{"formula": "CaTi2O4", "sg": "Pnma", "xc": "HSE06 hybrid DFT", "magnitude of the largest Ti magnetic moment within atomic spheres [Bohr magnetons]": 0.67}
{"formula": "FeGa2Cl8", "sg": "C2/c, #15", "xc": "HSE06 hybrid DFT", "magnitude of the largest Fe magnetic moment within atomic spheres [Bohr magnetons]": 3.63}
{"formula": "NaO2", "sg": "Pbca, #61", "xc": "HSE06 hybrid DFT", "magnitude of the largest O magnetic moment within atomic spheres [Bohr magnetons]": 0.32}
{"formula": "KNiIrCl6", "sg": "P312, #149", "xc": "HSE06 hybrid DFT", "magnitude of the largest Ni magnetic moment within atomic spheres [Bohr magnetons]": 1.69}
{"formula": "Gd3U2O10", "sg": "Cm", "xc": "HSE06 hybrid DFT", "magnitude of the largest Gd magnetic moment within atomic spheres [Bohr magnetons]": 6.89, "magnitude of the largest U magnetic moment within atomic spheres [Bohr magnetons]": 0.87}
{"formula": "Ba2GaIrO6", "sg": "Fm-3m", "xc": "HSE06 hybrid DFT", "magnitude of the largest Ir magnetic moment within atomic spheres [Bohr magnetons]": 0.88, "magnitude of the largest O magnetic moment within atomic spheres [Bohr magnetons]": 0.12}
{"formula": "BaSr2F8", "sg": "Cm, #8", "xc": "HSE06 hybrid DFT", "magnitude of the largest F magnetic moment within atomic spheres [Bohr magnetons]": 0.52}
{"formula": "Ce3NdPm2N6", "sg": "C2/m, #12", "xc": "HSE06 hybrid DFT", "remark": "4f moments left out", "magnitude of the largest Ce magnetic moment within atomic spheres [Bohr magnetons]": 0.77}
{"formula": "Ca2BeMnO5", "sg": "Cmc21, #36", "xc": "HSE06 hybrid DFT", "magnitude of the largest Mn magnetic moment within atomic spheres [Bohr magnetons]": 2.62}
{"formula": "Cs3Fe2Br8", "sg": "C2/m, #12", "xc": "HSE06 hybrid DFT", "magnitude of the largest Fe magnetic moment within atomic spheres [Bohr magnetons]": 3.96, "magnitude of the largest Br magnetic moment within atomic spheres [Bohr magnetons]": 0.14}
{"formula": "Ni3Pa2O8", "sg": "C2/m, #12", "xc": "HSE06 hybrid DFT", "magnitude of the largest Ni magnetic moment within atomic spheres [Bohr magnetons]": 1.72, "magnitude of the largest O magnetic moment within atomic spheres [Bohr magnetons]": 0.13}
{"formula": "monoclinic CeTaO4", "sg": "P21/c, #14", "xc": "HSE06 hybrid DFT", "magnitude of the largest Ce magnetic moment within atomic spheres [Bohr magnetons]": 0.94}